Simulation summary

compound & symmetry & theory & volume of the conventional unit cell [Å³] & number of atoms in the cell \\
\hline
LiLa$_2$Al$_3$ & P6$_3$/mmc, #194 & r²SCAN & 274.0 & 12 \\